First-principles data

We ran SevenNet-0 (machine-learned potential) on Cu2NI (P-6m2, #187) and found that its cell volume V (12 atoms) is 237.4 Å³. We ran PET-OMat-S (machine-learned potential) on Ta5Ru (Cmmm, #65) and found that its cell volume V (12 atoms) is 208.8 Å³ and its volume per atom is 17.40 Å³.